formula & space group & theory & magnitude of the spin contribution to the silver magnetic moment in the presence of SOC [μ_B] \\
\hline
Ag(IO3)2 & P21 & r²SCAN & 0.47 \\